First-principles data

At the r2SCAN+rVV10, for the best-conducting or the mean polarisation level, Ta₂SiTe₂ (R3m) (remark: above a zero of ε1 at 0.50 eV that is too damped to count) shows an energy of the lowest plasmon for the best-conducting or the mean polarisation of 19.52 eV.